Computed values

- ErPtZn in Pnma: r²SCAN electric field gradient (EFG) Vzz at zinc nuclei -3.43 ×10²¹ V/m², EFG asymmetry (Zn) 0.15, size of the Zn NMR quadrupolar coupling CQ 10.1 MHz, highest Zn NQR frequency 3.02 MHz